C9H10AgNO3 in P21 was studied in r2SCAN+rVV10, where its Vzz(Ag) equals -21.7 ×10²¹ V/m², its quadrupole asymmetry parameter for silver equals 0.29, its Vzz(N) equals -5.78 ×10²¹ V/m², its quadrupole asymmetry parameter for nitrogen equals 0.44, its unsigned quadrupole coupling constant (QCC) of N equals 2.86 MHz and its highest N NQR frequency equals 2.46 MHz.